First-principles data

At the SevenNet-0+D3(BJ) (machine-learned potential) level, ordered In0.6Al0.4P0.6Sb0.4 (space group Imm2) shows a unit-cell volume of 534.3 Å³ and a number of atoms in the cell of 20.
According to DFT (r2SCAN), Mg3PdO2(BO3)2 (space group C2/m) has a unit-cell volume of 270.8 Å³, a number of formula units Z of 2 and a volume per atom of 9.670 Å³.